Task: estimate the PBEsol+DMFT result for WV in Fd-3m, cubic.
Answer: Sommerfeld coefficient γ 5.684 mJ/(mol K²)

Q: What does r2SCAN give for Sr2Cu2In3 in C2/m, monoclinic?
A: The formation energy relative to the convex hull is 115 meV per atom, the cohesive energy Ec is 2.97 eV per atom, the DOS at the Fermi level is 0.44 per eV per atom, the band-structure Sommerfeld coefficient γ_band is 7.21 mJ/(mol K²) and the D_calc is 6.18 g/cm3.

Task: estimate the PBEsol+DMFT result for a two-dimensional (2D) nanosheet of Ni2AsSe2 (bilayer, 180° twist, Se on top of Se).
Answer: Sommerfeld coefficient γ 6.625 mJ/(mol K²)

Q: What does r2SCAN give for lanthanum niobate (LaNbO4) in P2/c, monoclinic?
A: The lowest zone-centre optic mode frequency (negative when imaginary) is 112.4 cm⁻¹, the average linear CTE at room temperature is 7.460 ×10⁻⁶ K⁻¹, the mean Gruneisen parameter ⟨γ⟩ (300 K) is 1.345, the Cp (300 K) is 117.66 J/(mol K) and the entropy at 298.15 K is 121.32 J/(mol K).
Measurements on LaNbO4 (monoclinic fergusonite-type, C2/c) find a linear thermal expansion coefficient of 17.3 10⁻⁶/K (average below the monoclinic-tetragonal transition).

Task: estimate the r2SCAN result for TaNb6W in P4/mmm, tetragonal.
Answer: formation energy relative to the convex hull 19 meV per atom, cohesive energy Ec 6.82 eV per atom, DOS at the Fermi level 1.20 per eV per atom, band-structure Sommerfeld coefficient γ_band 22.72 mJ/(mol K²), D_calc 10.81 g/cm3 and spin-orbit-corrected formation energy per atom -0.005 eV per atom

Task: estimate the r2SCAN result for ScMnRu2 in P4/mmm, tetragonal.
Answer: formation energy relative to the convex hull 19 meV per atom, cohesive energy Ec 5.29 eV per atom, DOS at the Fermi level 0.69 per eV per atom, band-structure Sommerfeld coefficient γ_band 6.48 mJ/(mol K²) and D_calc 8.48 g/cm3

Task: estimate the r2SCAN result for YRuIn2 in Cmcm, orthorhombic.
Answer: formation energy relative to the convex hull 29 meV per atom, cohesive energy Ec 4.23 eV per atom, DOS at the Fermi level 0.45 per eV per atom, band-structure Sommerfeld coefficient γ_band 4.20 mJ/(mol K²) and D_calc 8.01 g/cm3

Q: What does r2SCAN give for Na2TiO3 in C2/c, monoclinic?
A: The 50 K vibrational entropy is 5.4 J/(mol K), the 100 K vibrational entropy is 24.6 J/(mol K), the 200 K vibrational entropy is 73.8 J/(mol K), the 298 K vibrational entropy is 115.8 J/(mol K), the 600 K vibrational entropy is 207.0 J/(mol K) and the 1000 K vibrational entropy is 280.2 J/(mol K).
In experiments on Na2TiO3 (phase not stated), the standard entropy is 121.67 J/(mol K) (298 K).

Task: estimate the r2SCAN+U result for nickel chromate (NiCrO4) in Cmcm, orthorhombic.
Answer: 50 K vibrational entropy 4.2 J/(mol K), 100 K vibrational entropy 22.2 J/(mol K), 200 K vibrational entropy 66.0 J/(mol K), 298 K vibrational entropy 104.4 J/(mol K), 600 K vibrational entropy 190.2 J/(mol K) and 1000 K vibrational entropy 261.6 J/(mol K)

Q: What does r2SCAN give for MnCoGe in P3m1, trigonal?
A: The heat capacity per unit mass at room temperature is 0.384 J/(g K) and the electronic part of the specific heat is 0.9 J/(mol K).

Q: What does r2SCAN give for ZnGa4Sn in C2/m?
A: The formation energy relative to the convex hull is 147 meV per atom, the cohesive energy Ec is 2.53 eV per atom, the DOS at the Fermi level is 0.37 per eV per atom, the band-structure Sommerfeld coefficient γ_band is 5.22 mJ/(mol K²), the D_calc is 6.42 g/cm3 and the spin-orbit-corrected formation energy per atom is 0.148 eV per atom.

Q: What does PBEsol+DMFT give for CoIr3Ga4 in Im-3m, cubic?
A: The Sommerfeld coefficient γ is 11.264 mJ/(mol K²).